According to r2SCAN+rVV10, the vanadium nickel silicide V₂NiSi₂ (Immm) has a cell volume of 124.0 Å³ and a number of formula units Z of 2.